Calculated properties

formula; symmetry; system; method; surface ionization energy [eV]
AgHg2InS4(1 1 0) surface; I-42m; top layer Hg2S2, then AgInS2, from the bulk band edges; r2SCAN+rVV10; 5.9